{"formula": "RbMnF4", "sg": "I4/mcm", "xc": "DFT-PBE", "mass density [g/cm3]": 3.22, "atomisation energy per atom [eV per atom]": 4.15}
{"formula": "KLa2Te2", "sg": "P4/nmm", "xc": "DFT-r2SCAN", "mass density [g/cm3]": 4.44, "decomposition energy (negative if stable) [meV/atom]": 65, "atomisation energy per atom [eV per atom]": 4.05, "D(EF) [per eV per atom]": 0.60}
{"formula": "FeOBr", "sg": "Pmmn", "xc": "r²SCAN+U", "mass density [g/cm3]": 4.47, "decomposition energy (negative if stable) [meV/atom]": 11}
{"formula": "LiPbLaSe3", "sg": "Imm2", "xc": "r²SCAN+rVV10", "mass density [g/cm3]": 6.02, "decomposition energy (negative if stable) [meV/atom]": 41, "atomisation energy per atom [eV per atom]": 4.36}
{"formula": "RbK2Pt4Tl3", "sg": "Cmmm", "xc": "DFT-r2SCAN", "mass density [g/cm3]": 8.85, "atomisation energy per atom [eV per atom]": 3.30, "D(EF) [per eV per atom]": 0.28}
{"formula": "LiBC", "sg": "P-6m2", "xc": "DFT-r2SCAN", "mass density [g/cm3]": 2.15, "atomisation energy per atom [eV per atom]": 5.56, "D(EF) [per eV per atom]": 0.038}
{"formula": "Nb6PdSn", "sg": "Pm-3", "xc": "DFT (LDA)", "mass density [g/cm3]": 9.48, "D(EF) [per eV per atom]": 1.49}
{"formula": "RhCd2", "sg": "I4/mmm", "xc": "DFT-r2SCAN", "mass density [g/cm3]": 10.17, "atomisation energy per atom [eV per atom]": 2.66, "D(EF) [per eV per atom]": 0.28}
{"formula": "SmBiV2O8", "sg": "I-4", "xc": "DFT-r2SCAN", "mass density [g/cm3]": 6.49, "decomposition energy (negative if stable) [meV/atom]": 10}
{"formula": "LaPt3B2", "sg": "P6/mmm", "xc": "DFT-r2SCAN", "mass density [g/cm3]": 14.05, "decomposition energy (negative if stable) [meV/atom]": 269, "atomisation energy per atom [eV per atom]": 6.13, "D(EF) [per eV per atom]": 0.50}
{"formula": "Mg2Ni", "sg": "I4/mcm", "xc": "DFT-r2SCAN", "mass density [g/cm3]": 3.54, "decomposition energy (negative if stable) [meV/atom]": -27, "atomisation energy per atom [eV per atom]": 2.81, "D(EF) [per eV per atom]": 0.32, "observed": "Mg2Ni (Mg2Ni type, P6222): density 3.46 g/cm³"}
{"formula": "NaCo2(PO4)2", "sg": "P1", "xc": "DFT-r2SCAN", "mass density [g/cm3]": 3.34, "decomposition energy (negative if stable) [meV/atom]": 53, "atomisation energy per atom [eV per atom]": 5.05}
{"formula": "Li2Mg2BN3", "sg": "P-4m2", "xc": "DFT-r2SCAN", "mass density [g/cm3]": 2.06, "decomposition energy (negative if stable) [meV/atom]": 23, "atomisation energy per atom [eV per atom]": 4.35}
{"formula": "BiI2Br", "sg": "C2/m", "xc": "r²SCAN+D4", "mass density [g/cm3]": 5.38, "decomposition energy (negative if stable) [meV/atom]": 32}
{"formula": "CaPdBi", "sg": "F-43m", "xc": "DFT-PBE", "mass density [g/cm3]": 7.46, "decomposition energy (negative if stable) [meV/atom]": 37, "atomisation energy per atom [eV per atom]": 3.43, "D(EF) [per eV per atom]": 0.77}
{"formula": "MgCo7", "sg": "Im-3m", "xc": "DFT-r2SCAN", "mass density [g/cm3]": 7.88, "atomisation energy per atom [eV per atom]": 4.29, "D(EF) [per eV per atom]": 0.67}
{"formula": "alpha-Nb2C", "sg": "Pnma", "xc": "DFT-r2SCAN", "mass density [g/cm3]": 7.78, "decomposition energy (negative if stable) [meV/atom]": -65, "atomisation energy per atom [eV per atom]": 7.42, "D(EF) [per eV per atom]": 0.20, "observed": "Nb2C (hexagonal): density 7.8 g/cm³ (298 K); Nb2C (hexagonal, P63/mmc): cohesive energy 8.1 eV per atom (atomization energy from thermochemical data at 298 K)"}
{"formula": "Ca3In2N3", "sg": "I4/mmm", "xc": "r²SCAN+rVV10", "mass density [g/cm3]": 4.66, "atomisation energy per atom [eV per atom]": 3.98, "D(EF) [per eV per atom]": 0.239}
{"formula": "Ti2GeSi3", "sg": "Amm2", "xc": "DFT-r2SCAN", "mass density [g/cm3]": 4.77, "decomposition energy (negative if stable) [meV/atom]": 49, "atomisation energy per atom [eV per atom]": 5.03, "D(EF) [per eV per atom]": 0.24}
{"formula": "Tl5Ag9Se6", "sg": "P312", "xc": "DFT-PBE", "mass density [g/cm3]": 8.07, "decomposition energy (negative if stable) [meV/atom]": 66, "atomisation energy per atom [eV per atom]": 2.56, "D(EF) [per eV per atom]": 0.22}
{"formula": "Nb4C3H", "sg": "Pm-3m", "xc": "DFT-r2SCAN", "mass density [g/cm3]": 7.70, "decomposition energy (negative if stable) [meV/atom]": 91, "atomisation energy per atom [eV per atom]": 6.90, "D(EF) [per eV per atom]": 0.32}
{"formula": "LaRh2P2", "sg": "P4/nmm", "xc": "DFT-r2SCAN", "mass density [g/cm3]": 7.97, "decomposition energy (negative if stable) [meV/atom]": 0, "atomisation energy per atom [eV per atom]": 5.55, "D(EF) [per eV per atom]": 0.50}
{"formula": "ThFe2Si2", "sg": "I4/mmm", "case": "no spin", "xc": "DFT-r2SCAN", "mass density [g/cm3]": 8.54, "atomisation energy per atom [eV per atom]": 5.43, "D(EF) [per eV per atom]": 0.65}
{"formula": "BaAg2Tl", "sg": "C2/m", "xc": "DFT-PBEsol", "mass density [g/cm3]": 8.27, "D(EF) [per eV per atom]": 0.48}